ScMoB2 (Pmc21) was studied in DFT (r2SCAN), where its density of electronic states at εF equals 0.35 per eV per atom.
Within DFT (r2SCAN), KCm2F8 (C2/m) is found to have a density of electronic states at εF of 0.63 per eV per atom.
TiPd12Bi3 (P4/mmm) was studied in DFT (r2SCAN), where its density of electronic states at εF equals 0.73 per eV per atom.
Within DFT (r2SCAN), Sc3ZrSn2 (Cmmm) is found to have a density of electronic states at εF of 0.57 per eV per atom.
Within DFT (r2SCAN), Tl6PoO12 (R-3) is found to have a density of electronic states at εF of 0.030 per eV per atom.
Within DFT (r2SCAN), ScCu2Zn5 (Immm) is found to have a density of electronic states at εF of 0.35 per eV per atom.
YAu3Ga2 (C2/m) was studied in DFT (r2SCAN), where its density of electronic states at εF equals 0.34 per eV per atom.
Ba3Zn2Bi4 (C2/m) was studied in r²SCAN+rVV10, where its density of electronic states at εF equals 0.44 per eV per atom.
Within DFT (r2SCAN), Mg4RhAg3 (P4/mmm) is found to have a density of electronic states at εF of 0.28 per eV per atom.
Within DFT (r2SCAN), MgNi6Sb (Pmm2) is found to have a density of electronic states at εF of 0.67 per eV per atom.
Within DFT (r2SCAN), Ta5W6Mo (Immm) is found to have a density of electronic states at εF of 0.53 per eV per atom.
Ca2Zn12Al5 (R-3m) was studied in DFT (r2SCAN), where its density of electronic states at εF equals 0.23 per eV per atom.
Ba6Bi2NF (Fm-3m) was studied in r²SCAN+rVV10, where its density of electronic states at εF equals 0.58 per eV per atom.
Within DFT (r2SCAN), Sc2RuCuGa4 (Amm2) is found to have a density of electronic states at εF of 0.52 per eV per atom.
AgSe6Br2 (P-1) was studied in r²SCAN+rVV10, where its density of electronic states at εF equals 0.14 per eV per atom.
Y4CoGe8 (Pmm2) was studied in DFT (r2SCAN), where its density of electronic states at εF equals 0.37 per eV per atom.